Simulation summary

| crystal | symmetry | theory | electronic permittivity | ionic permittivity | refractive index | birefringence | reflectance below the gap | electronic polarisability [Å³ per formula unit] |
|---|---|---|---|---|---|---|---|---|
| O8Sc2V3 | P-1 | PBEsol+U | 7.44 | 14.1 | 2.73 | 0.832 | 0.215 | 22.9 |